Q: What does r2SCAN meta-GGA give for TaRe in Pm-3m?
A: The volume is 16.2 Å³ per atom.